Simulation summary

Formula  Symmetry  Case  Functional  Result
LaBi₂O₄I  P4/mmm  -  DFT (r2SCAN)  pressure coefficient of the highest-frequency mode 4.7 cm-1/GPa; γi of the highest-frequency mode 0.57; lowest Grüneisen parameter among modes from 50 cm-1 upward 0.37; bulk modulus (K) 60 GPa
5H-BaCrO₃  -  fixed BaVO₃ cell  DFT (PBEsol)  DOS near EF (about ±0.4 eV) 0.478 states/eV per atom; spin polarization around the Fermi energy 82.12 %; maximum spin magnetic moment on a single atom 1.803 μB